Compound; Space group; System; Theory; Remark; Maximum PF/τ at 300 K [×10¹⁰ W/(m K² s)]; Maximum PF/τ at 600 K [×10¹⁰ W/(m K² s)]; Maximum PF/τ at 900 K [×10¹⁰ W/(m K² s)]
Ti(IO3)4; P-1; electron carriers; HSE06+SOC; -; 4.8; 14; 20
KAg2SbS4; I-42m; hole carriers; HSE06+SOC; -; 7.2; 18; 29
Ge2OF2; C2/m; electrons; r2SCAN+SOC; -; 18; 42; 55
Ba(H2PO2)2; Ccce; electron carriers; HSE06+SOC; -; 3.7; 10; 19
BaCdSbF; P4/nmm; electrons; r2SCAN+SOC; The undoped crystal's own electrons and holes change the coefficient by 10 μV/K or more up to 10¹⁸ per cm³ at 600 K and up to 10¹⁹ at 900 K, and the second set's often at heavier doping and lower temperature too. Those values hang on the gap, and on giving electrons and holes the same relaxation time. r2SCAN usually makes a gap too narrow. HSE06 gives these bands a gap of 0.65 eV; 4.6; 10; 15
melilite-type Ba2ZnGe2OS6; -; electron carriers; r2SCAN+SOC; -; 2.9; 9.9; 18
CaSn2O5; P-1; hole carriers; HSE06+SOC; -; 17; 20; 19
BaMgSnSb2; Cmc21; electron carriers; r2SCAN+SOC; The undoped crystal's own electrons and holes change the coefficient by 10 μV/K or more up to 10²⁰ per cm³ at 300 K, up to 10²⁰ at 600 K and up to 10²⁰ at 900 K, and the second set's often at heavier doping and lower temperature too. Those values hang on the overlap, and on giving electrons and holes the same relaxation time. r2SCAN can close a real gap. HSE06 gives these bands no gap; 1.9; 6.5; 13